DFT results

r²SCAN run on Ca4Ru3SbO14 (R-3m) finished: magnetic moment = 0.0 Bohr magnetons per atom
r2SCAN+rVV10 run on Cs3Sr2USe6 (C2/m) finished: magnetic moment = 0.0 Bohr magnetons per atom
r2SCAN+rVV10 run on Heusler NbCo2Al (Fm-3m) finished: magnetic moment = 0.5 Bohr magnetons per atom; vs experiment: saturation moment per atom = 0.338 μB (at 4.2 or 5 K)
r²SCAN run on CaEuAuAs (F-43m) finished: magnetic moment = 1.8 Bohr magnetons per atom
r²SCAN run on Mg4Zr13O30 (P1) finished: magnetic moment = 0.0 Bohr magnetons per atom
r2SCAN+rVV10 run on RaAc2MnS5 (I4/mcm) finished: magnetic moment = 0.0 Bohr magnetons per atom
r2SCAN+rVV10 run on Co2Zn3Sb4 (C2/c) finished: magnetic moment = 0.0 Bohr magnetons per atom
PBEsol+SOC run on CaMn2P2 (P-3m1) finished: magnetic moment = 0.7 Bohr magnetons per atom